At the r2SCAN+rVV10 level, Ruddlesden–Popper Cd2Cs3Cl7 shows a density-of-states mass of conduction electrons of 0.54 m_0, a N_c at 300 K of 1e+19 cm^-3, an energy separation to the next conduction band of 1.13 eV, a valence-band hole effective mass of 1.9 m_0, a hole DOS effective mass of 7.4 m_0 and a valence-band effective DOS at 300 K of 5e+20 cm^-3.